Crystal; Space group; Functional; Electrons' distance to the next band at their edge [eV]; Holes' least distance to the next band, among the states near their edge [eV]; Hole mass in the lightest direction [mₑ]; Hole mass in the heaviest direction [mₑ]; Distance from the holes' edge to the other spin's [eV]; Holes' distance to the next band at their edge [eV]
SiPN3; P21; DFT (r2SCAN); 0.00; 0.10; 1.00; 5.13; 0.00; 0.48